face-centered cubic Ti | PBE | cell volume 70.01 Å³ | number of atoms in the cell 4
Be2Cd2ZnHgS6 (space group Cm) | r2SCAN | unit-cell volume 494.6 Å³ | number of atoms in the cell 24
HfWCu (space group P4/nmm) | HSE06 | conventional cell volume 98.12 Å³ | number of formula units Z 2
Rb₂BaO₂ (space group P3̄m1) | r2SCAN+rVV10 | conventional cell volume 121.0 Å³ | number of formula units Z 1
B₁₃Ge₂ (space group R3̄m) | r2SCAN | unit cell volume (hexagonal axes) 419.4 Å³ | number of formula units Z 3
HfOsPtSi (space group C2/m) | r2SCAN | volume of the unit cell 249.6 Å³ | number of formula units Z 4 | volume per atom 15.60 Å³
Li₄AlH₃O₂ (space group P3̄m1) | r2SCAN+D4 | volume of the unit cell 79.10 Å³ | number of formula units Z 1 | volume per atom 7.910 Å³
hcp Ir (space group P63/mmc) | r2SCAN | cell volume V (2 atoms) 28.53 Å³ | volume per atom 14.27 Å³
Ba₂SrCaTe₄ (space group I4/mmm) | r2SCAN | volume of the unit cell (16 atoms) 639.2 Å³
TbPdIn (space group P6̄2m) | r2SCAN | unit cell volume 195.9 Å³ | number of formula units Z 3
TaPd₂Zn (space group Fmmm) | HSE06 | cell volume V 241.5 Å³ | number of atoms in the cell 16
Al₈Te₃Se₂S₃ (space group P4mm) | PBE | unit cell volume 414.3 Å³ | number of atoms in the cell 16 | volume per atom 25.89 Å³
Sc₂Ag₃ (space group I4/mmm) | r2SCAN | volume of the conventional unit cell 191.5 Å³ | number of formula units Z 2 | volume per atom 19.15 Å³
RaNiO₃ (space group P6₃/mmc) | r2SCAN+U | cell volume 139.9 Å³ | number of formula units Z 2
LiYV₂O₆ (space group P4₂/nmc) | r2SCAN | unit cell volume 400.8 Å³ | number of formula units Z 4
Pb2SiO4 (space group Pnma) | r2SCAN | conventional cell volume (Z = 4) 430.9 Å³
Ba₂Mg₆Ge₃ (space group P6̄2m) | r2SCAN | unit cell volume 288.9 Å³ | number of atoms in the cell 11
Ta₃Nb₃C₄ (space group P3m1) | PBEsol | cell volume V 130.4 Å³ | number of atoms in the cell 10
SnS₆ (space group P1̄) | r2SCAN+rVV10 | unit cell volume (21 atoms) 546.2 Å³
CdNpTiO₆ (space group P3̄1c) | r2SCAN | cell volume 234.4 Å³ | number of formula units Z 2 | volume per atom 13.02 Å³
C₂₀H₁₀Br₈O₄ (space group P1̄) | LDA | conventional cell volume 555.2 Å³ | number of formula units Z 1
NiPtCu₈ (space group P4/m) | PET-OMat-S (machine-learned potential) | unit cell volume (Z = 1) 121.2 Å³ | volume per atom 12.12 Å³
Mg₉CoPd₂Au₆ (space group P3̄1m) | r2SCAN | unit cell volume 302.4 Å³ | number of atoms in the cell 18 | volume per atom 16.80 Å³
PdS (space group P63/mmc) | r2SCAN | conventional cell volume (4 atoms) 65.01 Å³ | volume per atom 16.25 Å³
Zr(SCN)₂S (space group C2/m) | r2SCAN+rVV10 | cell volume (16 atoms) 344.2 Å³
HfNbC₂ (space group R3̄m) | PBEsol | cell volume (hexagonal axes) 138.7 Å³ | number of atoms in the cell 12 | volume per atom 11.56 Å³
SnPbSi8Ge8C2 (space group P1) | PBEsol | unit cell volume (Z = 1) 399.3 Å³
PdCuS₂ (space group Pmna) | r2SCAN | unit cell volume 146.8 Å³ | number of atoms in the cell 8
SrTiP₂O₈ (space group P3̄m1) | LAK | unit cell volume (Z = 1) 158.8 Å³
LaY₃Al₄O₁₂ (space group Im3̄m) | MACE-MPA-0+D3(BJ) (machine-learned potential) | unit-cell volume 409.6 Å³ | number of formula units Z 2
Hf2TaSi2 (space group P4/mbm) | r2SCAN | unit cell volume 170.7 Å³ | number of formula units Z 2
AuTaCl₆ (space group R3̄) | PBEsol | cell volume V (hexagonal axes) 567.5 Å³ | number of formula units Z 3